Calculations on Ti4Al [Imma] with r2SCAN meta-GGA yield a cell volume V (Z = 4) of 337.0 Å³.

With revPBE, we obtain for AgAl [P-6m2] a unit-cell volume of 34.52 Å³, a number of atoms in the cell of 2 and a volume per atom of 17.26 Å³.

Calculations on RbCsAg2Te2 [C2/m] with r2SCAN meta-GGA yield a cell volume (12 atoms) of 433.9 Å³.

With r2SCAN meta-GGA, we obtain for Ba5Bi2O10 [Cc] a volume of the conventional unit cell (Z = 4) of 1255 Å³.

Calculations on SnSi3 [P3m1] with LAK yield a unit cell volume of 96.63 Å³ and a number of formula units Z of 1.

Calculations on Zr2Ag2Al [P4/mbm] with r2SCAN meta-GGA yield a conventional cell volume of 198.1 Å³, a number of atoms in the cell of 10 and a volume per atom of 19.81 Å³.

With HISS, we obtain for Ca3Cd2Sb4 [C2/m] a unit-cell volume of 525.3 Å³ and a number of formula units Z of 2.

Calculations on Ge3Se [Cmcm] with HISS yield a cell volume V (Z = 4) of 325.5 Å³ and a volume per atom of 20.34 Å³.

With r²SCAN+D3(BJ), we obtain for Sb4S4I3Cl [Cm] a volume of the unit cell of 725.7 Å³ and a number of atoms in the cell of 24.

Calculations on germanium telluride [R-3m] with r2SCAN meta-GGA yield a cell volume V (hexagonal axes, 12 atoms) of 363.1 Å³.

With SevenNet-0 (machine-learned potential), we obtain for Zr2CO [Fd-3m] a conventional cell volume of 812.5 Å³ and a number of atoms in the cell of 64.

Calculations on ScRuGa [Imma] with HISS yield a volume of the unit cell of 194.3 Å³ and a number of atoms in the cell of 12.

Calculations on HgBi2F8 [C2/m] with PET-MAD-S 1.6 (machine-learned potential) yield a unit cell volume (Z = 2) of 337.5 Å³.

With GFN1-xTB (tight binding), we obtain for SnGe [I-4m2] a conventional cell volume (4 atoms) of 79.96 Å³.

Calculations on VMoNi8 [P4/m] with r2SCAN meta-GGA yield a cell volume V (Z = 1) of 110.6 Å³.

With PET-OMAD-S (machine-learned potential), we obtain for TiPdSi2 [P21/m] (remark: doubtful: it relaxed to a cell whose proportions differ from the given one's by over 8%) a volume of the unit cell of 117.0 Å³ and a number of atoms in the cell of 8.

With r²SCAN+SOC, we obtain for MgTiAuCu [F-43m] a unit cell volume (Z = 4) of 251.7 Å³.

With DFT-LDA, we obtain for Mo4Mn5CrNi2 [C2/m] a unit cell volume (24 atoms) of 281.4 Å³.

Calculations on In3Al2N5 [R3m] with PET-OMat-S (machine-learned potential) yield a conventional cell volume (hexagonal axes) of 415.2 Å³ and a number of atoms in the cell of 30.

Calculations on Sn2SiO6 [P21/c] with r²SCAN+rVV10 yield a conventional cell volume of 410.0 Å³ and a number of atoms in the cell of 36.

With DFT-LDA, we obtain for GeBi2Te4 [R3m] a volume of the unit cell (hexagonal axes, Z = 3) of 651.6 Å³.

With DFT (PBEsol), we obtain for KEuHfWO6 [F-43m] a unit cell volume of 516.2 Å³ and a number of atoms in the cell of 40.

With DFT (PBEsol), we obtain for HfZrTi2O8 [P2] a unit cell volume of 152.5 Å³ and a number of formula units Z of 1.

Calculations on TaWMn4Al4Si8 [Cmmm] with r2SCAN meta-GGA yield a cell volume of 456.1 Å³ and a number of atoms in the cell of 36.